Calculations on C8H10MnN12 (space group P-1) with DFT-HSE06 yield a high-frequency relative permittivity of 2.92, a refractive index n of 1.71, a double refraction of 0.404, a sub-gap reflectivity R of 0.069 and an electronic polarisability of 28.8 Å³ per formula unit.

With G0W0+BSE, we obtain for ZnTiF6 (space group Fm-3m) a binding energy of the lowest Q = 0 exciton of 2.892 eV, a lowest bright exciton energy of 6.454 eV and a BSE refractive index at 589 nm of 1.542.

Calculations on P63mc AlN(10-10) on P4/mmm Ca3BN3(110), fit 2 with r²SCAN+rVV10 yield a W_sep of 1.42 J/m², a minimum atom–atom distance between film and substrate of 2.07 angstrom and an interface dipole potential of 1.65 eV.

With DFT-HSE06, we obtain for monoclinic RbTeO₃ (space group #15) a theoretical smallest valence-to-conduction band separation at the same k-point of 1.90 eV.

With r²SCAN shifted to the HSE06 gap, we obtain for orthorhombic OsPaMg₂O₈ (space group #65) a refractive index n (λ → ∞) of 2.48, a high-frequency relative permittivity of 6.16, a n at 589 nm of 2.79, a zero-frequency electronic birefringence Δn(0) of 0.487, a birefringence at 589 nm of 1.498 and an energy at which direct absorption first reaches 1 per micrometre of 1.86 eV.

With r²SCAN+rVV10, we obtain for hexagonal Zn(0001) grown on tetragonal Hf₅Te₄(110) a W_sep of 0.96 J/m², a minimum atom–atom distance between film and substrate of 2.85 angstrom and a contact potential difference Φ(Zn) − Φ(Hf₅Te₄) of 0.76 eV.

Calculations on monoclinic PtNiMo₂ (space group #10) (superlattice, 2/2 stacking) with DFT-r2SCAN yield a V/N of 14.1 A^3/atom.

With DFT-r2SCAN, we obtain for yavapaiite-type BaGeP₂O₈ an ω_max of 1221 1/cm, a zone-center wavenumber ν_LO of the highest longitudinal mode of 1221 1/cm, a phonon band centre of 493 1/cm, a Debye temperature from the mean lattice vibrational frequency of 947 K, a widest phononic band gap of 235 1/cm and a ZPVE of 91.8 meV per atom.

Calculations on orthorhombic SrScO₄B (space group #62) with DFT-r2SCAN yield a strongest IR peak position of 1259 1/cm, an intensity of the strongest IR band of 1317 km/mol, a sum of infrared (IR) band intensities of 6179 km/mol and a highest LO frequency of the IR-active modes of 1362 1/cm.

Calculations on C on As's site in BaMg5As4 (space group P-3m1) (site 2d at 1/3 2/3 0.39, in the growth that favours it most) with r²SCAN with HSE06 band edges yield a defect formation energy with E_F halfway between the VBM and CBM of 1.84 eV.

Calculations on tetragonal Co₆WTa (space group #107) with vdW-DF yield a mean density of states in a window of roughly ±0.2 eV centred on E_F of 1.076 states/eV per atom.

With HSE06+SOC, we obtain for orthorhombic tantalum nickel sulfide (space group #63) an electron effective mass of 0.86 m_0.